First-principles data

cubic Sc4TeSe3 (#221) by PBEsol -> unit cell volume (8 atoms) 167.4 Å³
orthorhombic Sb4Te3Se3 (#26) by r2SCAN+rVV10 -> unit cell volume 630.2 Å³, number of atoms in the cell 20
hexagonal Hf6CoP2 (#189) by r2SCAN -> unit cell volume 160.4 Å³, number of atoms in the cell 9, volume per atom 17.82 Å³
tetragonal Mg2Ru2Ge (#127) by PBEsol -> unit cell volume 164.5 Å³, number of formula units Z 2
Bi2TeS2 (R-3m) by r2SCAN+rVV10 -> unit cell volume (hexagonal axes, Z = 3) 433.9 Å³, volume per atom 28.93 Å³
orthorhombic InBAl2Sb3P (#38) by PBEsol -> unit cell volume (32 atoms) 795.5 Å³
monoclinic Pb2TeO5 (#12) by r2SCAN -> unit cell volume (Z = 4) 563.6 Å³
monoclinic Ni6Mn5Fe (#12) by HSE06 (remark: doubtful: it relaxed to a cell whose proportions differ from the given one's by over 8%) -> unit cell volume (Z = 2) 313.1 Å³
tetragonal Y2Mo2O7 (#88) by r2SCAN+U -> unit cell volume (44 atoms) 546.0 Å³
tetragonal HfAu5Al4 (#123) by HSE06 -> unit cell volume (Z = 1) 167.9 Å³, volume per atom 16.79 Å³
orthorhombic Ni3GeN (#63) by PBEsol -> unit cell volume (Z = 4) 208.0 Å³
monoclinic C2H3CuClN (#11) by HSE06+D3(BJ) -> unit cell volume (Z = 2) 203.5 Å³, volume per atom 12.72 Å³